Ce3Pd3Bi4 [I-43d, #220]; LAK; unit cell volume: 1075 Å³; number of atoms in the cell: 40; volume per atom: 26.87 Å³
AlScInN3 [P3m1]; PBE; unit cell volume: 66.11 Å³; number of formula units Z: 1
Mg2HgZnSeTe3 [Pmm2, #25]; PET-OMat-S (machine-learned potential); unit cell volume: 256.6 Å³; number of formula units Z: 1; volume per atom: 32.07 Å³
NaFePO5 [P1, #1]; HSE06; unit cell volume (16 atoms): 201.0 Å³
CaLaNiCu [Amm2, #38]; HSE06; unit cell volume (Z = 2): 190.4 Å³
kesterite Cu2MgSnS4; r2SCAN; unit cell volume (Z = 2): 329.0 Å³; volume per atom: 20.56 Å³
Se [C2/m, #12]; PBE; unit cell volume: 139.2 Å³; number of atoms in the cell: 6; volume per atom: 23.20 Å³
rock-salt PbTe [Fm-3m, #225]; rVV10+SOC; unit cell volume: 286.1 Å³; number of formula units Z: 4
NaLiLuSbS4 [P2/m, #10]; r2SCAN; unit cell volume: 168.5 Å³; number of atoms in the cell: 8; volume per atom: 21.06 Å³
Na2IrBr5 [P4/mmm, #123]; LDA; unit cell volume (8 atoms): 231.1 Å³
In2AlP3 [I-4m2, #119]; PBE+D3; unit cell volume: 288.8 Å³; number of formula units Z: 2
MoN2F4 [P-1, #2]; vdW-DF2; unit cell volume: 116.1 Å³; number of formula units Z: 1
CaAg3In2 [P63/mmc, #194]; r2SCAN; unit cell volume (12 atoms): 260.6 Å³
NaPbCoH6 [F-43m, #216]; BEEF-vdW; unit cell volume: 389.9 Å³; number of formula units Z: 4
NbTe4 [P4/mcc, #124]; PET-MAD-S 1.6 (machine-learned potential); unit cell volume (Z = 2): 303.8 Å³
Au2SnSb [P4/mmm, #123]; PBEsol; unit cell volume (4 atoms): 90.24 Å³
Zr2NbMn9 [R-3m, #166]; r2SCAN; unit cell volume (hexagonal axes, Z = 3): 561.2 Å³; volume per atom: 15.59 Å³
CdVO3 [Cmmm, #65]; LDA; unit cell volume (Z = 4): 313.2 Å³; volume per atom: 15.66 Å³
Ca6Ge2SO [Fm-3m, #225]; r2SCAN; unit cell volume (40 atoms): 979.8 Å³
ordered Ba0.5Ca0.5ZrO3 [Fm-3m, #225]; r2SCAN; unit cell volume: 576.2 Å³; number of atoms in the cell: 40
TaSe4 [Cccm, #66]; r2SCAN; unit cell volume: 531.8 Å³; number of atoms in the cell: 20
ordered Ba0.5Sr0.5PbO3 [Pmc21, #26]; r2SCAN+rVV10; unit cell volume (20 atoms): 302.8 Å³; volume per atom: 15.14 Å³
Pr2Dy2Bi2O8BrCl [P4mm, #99]; HSE06; unit cell volume: 287.5 Å³; number of formula units Z: 1; volume per atom: 17.97 Å³
WMoSTe3 [P3m1, #156]; rev-vdW-DF2; unit cell volume: 144.2 Å³; number of formula units Z: 1